First-principles data

Compound; Symmetry; Method; Result
Ta2RuNiSi2; R-3m; LDA; "cell volume (hexagonal axes) 287.1 Å³; number of formula units Z 3; volume per atom 15.95 Å³"
VNbS4; Pm, #6; PBE+D3(BJ); unit cell volume (6 atoms) 104.8 Å³
CaNiGeH; P4/nmm, #129; PBEsol; unit-cell volume (8 atoms) 117.6 Å³
Cs2Pa2NpSe6; C2/m; r²SCAN+rVV10; unit cell volume (22 atoms) 794.6 Å³
NaCaIrH6; P4/nmm, #129; HSE06; "cell volume 191.6 Å³; number of formula units Z 2"
zinc-blende AlAs; F-43m; PBEsol; conventional cell volume (Z = 4) 183.4 Å³
A15 Nb3Au; -; r²SCAN+SOC; "cell volume V 141.6 Å³; number of atoms in the cell 8"
Ba5AlMo2O11; Pnma, #62; r²SCAN+U; "volume of the unit cell 1235 Å³; number of formula units Z 4"